Compound  Space group  Theory  Result
PdSiF6  R-3  r2SCAN meta-GGA  C11 75.6 GPa; C12 0.8 GPa; C13 33.7 GPa; C33 93.4 GPa; C44 54.5 GPa; C14 -25.4 GPa
Y3RhIrPtZn3  P-6  r2SCAN meta-GGA  C11 150 GPa; C12 85.8 GPa; C13 101 GPa; C33 141 GPa; C44 50.9 GPa
Y5Ge2O12  C2/m  r2SCAN meta-GGA  C44 62.3 GPa; C55 77.9 GPa; C66 71.4 GPa; C15 5.0 GPa; C25 9.4 GPa; C35 4.3 GPa
Bi6HfO16P2  C2  r2SCAN meta-GGA  C44 33.8 GPa; C55 35.5 GPa; C66 7.8 GPa; C15 -13.1 GPa; C25 -7.8 GPa; C35 -13.8 GPa